Simulation summary

formula  symmetry  case  functional  result
alpha-quartz silicon dioxide  P3₂21  As–C complex (AsSi–CSi)  HSE06  pairing energy (positive if bound) for Fermi energy at the valence band edge -0.40 eV; pairing energy (positive if bound) for neutral defects 0.65 eV
TiSeS  Pmn21  -  r2SCAN+rVV10  net magnetization 0.00 μB per atom
junction between SiGe (Ge content 71.875%) and silicon, coherently strained to (110)-oriented Si₀.₇₅Ge₀.₂₅  -  -  HSE06 with spin–orbit coupling  band offset CBM(Si) − CBM(Si₀.₂₈₁₂₅Ge₀.₇₁₈₇₅) -0.284 eV; band offset VBM(Si₀.₂₈₁₂₅Ge₀.₇₁₈₇₅) − VBM(Si) 0.652 eV; theoretical E_g(Si₀.₂₈₁₂₅Ge₀.₇₁₈₇₅) 0.685 eV; theoretical E_g(Si) 1.05 eV
SrYNi₂Ge₄  Amm2  -  r2SCAN  bulk elastic modulus 92 GPa